Calculated properties

r2SCAN+rVV10 run on Ba2CaYSe4 in P2/m finished: L* value = 39, redness (a*) = -3, b* value = -13, C* = 13
r2SCAN+rVV10 run on Rb3Pa2Se5Cl2 in I4/mmm finished: distance to the convex hull = 85 meV/atom, cohesion energy = 4.47 eV/atom, density ρ = 4.71 g/cm^3, formation energy with SOC = -1.783 eV/atom